Calculations on PtSi2As2 (P21) with a learned potential, harmonic, at constant volume, on a structure that the potential relaxed and DFT didn't yield a harmonic heat capacity at 298 K by a learned potential of 108.5 J/(mol K).

With a learned potential, harmonic, at constant volume, on a structure that the potential relaxed and DFT didn't, we obtain for Pd4Se (Cmcm) a harmonic heat capacity at 298 K by a learned potential of 119.0 J/(mol K). As measured, Pd4Se (P-421c) has a heat capacity of 32.75 cal/(mol K) (298.15 K, adiabatic calorimetry).